DFT results

r2SCAN+rVV10 gives RbPtNpS3 [Cmcm, no. 63] an energy above hull of 92 meV/atom, a cohesive energy of 4.88 eV/atom, a states at Fermi level of 0.28 per eV per atom, an unenhanced Sommerfeld coefficient of 3.90 mJ/(mol K²), a density of 7.02 g/cm³ and a formation energy with spin-orbit coupling of -1.352 eV/atom. r²SCAN predicts that Sr2Rh2Cu [Immm] has an energy above hull of 20 meV/atom, a cohesive energy of 3.89 eV/atom, a states at Fermi level of 0.43 per eV per atom, an unenhanced Sommerfeld coefficient of 5.10 mJ/(mol K²) and a density of 6.66 g/cm³. r²SCAN gives PdAuZn6 [P4/mmm, no. 123] an energy above hull of 31 meV/atom, a cohesive energy of 2.29 eV/atom, a states at Fermi level of 0.22 per eV per atom, an unenhanced Sommerfeld coefficient of 4.16 mJ/(mol K²), a density of 10.08 g/cm³ and a formation energy with spin-orbit coupling of -0.252 eV/atom. r2SCAN+rVV10 gives AgCuS6 [C2/m, no. 12] an energy above hull of 98 meV/atom, a cohesive energy of 3.24 eV/atom, a states at Fermi level of 0.36 per eV per atom, an unenhanced Sommerfeld coefficient of 6.72 mJ/(mol K²) and a density of 3.61 g/cm³. r²SCAN gives Y2MgPd3 [P-3m1, no. 164] an energy above hull of 31 meV/atom, a cohesive energy of 4.53 eV/atom, a states at Fermi level of 0.48 per eV per atom, an unenhanced Sommerfeld coefficient of 6.84 mJ/(mol K²) and a density of 7.28 g/cm³. r²SCAN predicts that YAg2Al5 [Immm] has an energy above hull of 58 meV/atom, a cohesive energy of 3.69 eV/atom, a states at Fermi level of 0.27 per eV per atom, an unenhanced Sommerfeld coefficient of 5.12 mJ/(mol K²) and a density of 4.89 g/cm³. r²SCAN gives MnAu8Ga2 [C2/m, no. 12] an energy above hull of 44 meV/atom, a cohesive energy of 3.43 eV/atom, a states at Fermi level of 0.26 per eV per atom, an unenhanced Sommerfeld coefficient of 6.7 mJ/(mol K²), a density of 15.57 g/cm³ and a formation energy with spin-orbit coupling of -0.138 eV/atom. r2SCAN+U gives GeW6O18 [Amm2] an energy above hull of 48 meV/atom, a states at Fermi level of 0.05 per eV per atom, an unenhanced Sommerfeld coefficient of 3.0 mJ/(mol K²), a density of 6.66 g/cm³ and a states at Fermi level with spin-orbit coupling of 0.06 per eV per atom. r²SCAN gives NbVRhPt [Pmmm, no. 47] an energy above hull of 21 meV/atom, a cohesive energy of 6.13 eV/atom, a states at Fermi level of 0.64 per eV per atom, an unenhanced Sommerfeld coefficient of 6.00 mJ/(mol K²), a density of 12.27 g/cm³ and a formation energy with spin-orbit coupling of -0.576 eV/atom. r²SCAN gives ScMg3 [P4/mmm, no. 123] an energy above hull of 7 meV/atom, a cohesive energy of 2.32 eV/atom, a states at Fermi level of 0.67 per eV per atom, an unenhanced Sommerfeld coefficient of 6.32 mJ/(mol K²) and a density of 2.13 g/cm³. r²SCAN predicts that ScTi3Ru4 [Pmmm] has an energy above hull of 8 meV/atom, a cohesive energy of 6.19 eV/atom, a states at Fermi level of 0.26 per eV per atom, an unenhanced Sommerfeld coefficient of 4.88 mJ/(mol K²) and a density of 8.28 g/cm³. r²SCAN gives CsV2OS2 [P4/mmm, no. 123] an energy above hull of 0.0 meV/atom, a cohesive energy of 4.91 eV/atom, a states at Fermi level of 0.22 per eV per atom, an unenhanced Sommerfeld coefficient of 3.18 mJ/(mol K²) and a density of 4.38 g/cm³. r²SCAN gives PtTi3Te6 [R-3, no. 148] an energy above hull of 104 meV/atom, a cohesive energy of 4.04 eV/atom, a states at Fermi level of 0.49 per eV per atom, an unenhanced Sommerfeld coefficient of 11.5 mJ/(mol K²), a density of 7.31 g/cm³ and a formation energy with spin-orbit coupling of -0.687 eV/atom. r²SCAN predicts that FeNi [Cm, no. 8] has an energy above hull of 76 meV/atom, a cohesive energy of 4.69 eV/atom, a states at Fermi level of 0.73 per eV per atom, an unenhanced Sommerfeld coefficient of 3.46 mJ/(mol K²) and a density of 8.44 g/cm³. Experimentally, FeNi (tetrataenite, P4/mmm) has a density of 8.275 g/cm³ (calculated from cell). r2SCAN+rVV10 gives La6SnAs4 [Cmcm, no. 63] an energy above hull of 8 meV/atom, a cohesive energy of 5.27 eV/atom, a states at Fermi level of 0.33 per eV per atom, an unenhanced Sommerfeld coefficient of 8.5 mJ/(mol K²), a density of 5.98 g/cm³ and a formation energy with spin-orbit coupling of -1.536 eV/atom. r2SCAN+rVV10 gives CuIn2Se2S2 [C2, no. 5] an energy above hull of 88 meV/atom, a cohesive energy of 3.51 eV/atom, a states at Fermi level of 0.68 per eV per atom, an unenhanced Sommerfeld coefficient of 11.27 mJ/(mol K²) and a density of 5.03 g/cm³.